Formula & Symmetry & Theory & Remark & Highest phonon wavenumber at q = 0 (without LO–TO splitting) [cm^-1] \\
\hline
orthorhombic CsRb₂MgI₅ & Immm, #71 & PET-OMat-S (machine-learned potential) & without LO-TO splitting & 176 \\
orthorhombic CoPS & Pca2₁, #29 & r²SCAN & without LO-TO splitting & 486 \\
rhombohedral KReBr₆ & R-3, #148 & PET-OMat-S (machine-learned potential) & without LO-TO splitting & 216 \\